At the RPBE level, skutterudite CoAs3 (Im-3) shows a volume of the unit cell (Z = 8) of 577.0 Å³.
At the PBEsol+D3 level, PbIn4 (P-3m1, #164) shows a unit cell volume of 128.4 Å³ and a number of atoms in the cell of 5.
At the PET-MAD-S 1.6 (machine-learned potential) level, Hf3Ti3MoW2Cu3 (Imm2) shows a cell volume V (Z = 2) of 388.0 Å³.
According to r²SCAN, CoFeTi2Sb2 (R3m, #160) has a cell volume (hexagonal axes) of 310.7 Å³ and a number of formula units Z of 3.
According to DFT-LDA, Pb2FeI6 (Fm-3m) has a unit cell volume (Z = 4) of 1095 Å³ and a volume per atom of 30.41 Å³.
According to r²SCAN, Fe2Ru9Cu (P4/mmm) (remark: doubtful) has a volume of the conventional unit cell of 159.8 Å³ and a number of atoms in the cell of 12.
According to r2SCAN+rVV10, In4CdRb2As (Pmmn, #59) has a cell volume (16 atoms) of 479.4 Å³.
According to PET-OMat-S (machine-learned potential), Ga2IrRuLu (I-4m2, #119) has a unit cell volume (Z = 2) of 178.6 Å³ and a volume per atom of 17.86 Å³.
At the DFT-LDA level, Te2Se (R3m, #160) shows a unit cell volume (hexagonal axes) of 256.3 Å³ and a number of atoms in the cell of 9.
At the PET-OMat-S (machine-learned potential) level, PtHf (Pmma, #51) shows a volume of the unit cell (Z = 2) of 73.41 Å³ and a volume per atom of 18.35 Å³.
At the GGA-PBEsol level, AlGaCu2Se4 (I-42m, #121) shows a cell volume V (16 atoms) of 341.8 Å³.
According to rev-vdW-DF2, TaSn2S3Te2Se (Cm) has a cell volume of 473.2 Å³ and a number of formula units Z of 2.
According to r²SCAN, In8Ag4Sr (I4/mmm, #139) has a conventional cell volume of 599.0 Å³ and a number of formula units Z of 2.
According to AM05, Ga2Au (P-3m1, #164) has a conventional cell volume (3 atoms) of 51.16 Å³.
According to GGA-PBEsol, Mn2La2CSi2 (C2/m, #12) has a conventional cell volume of 244.3 Å³, a number of atoms in the cell of 14 and a volume per atom of 17.45 Å³.
At the MACE-MPA-0+D3(BJ) (machine-learned potential) level, tetradymite-type Te2Bi2Se (R-3m) shows a conventional cell volume (hexagonal axes) of 481.1 Å³ and a number of atoms in the cell of 15.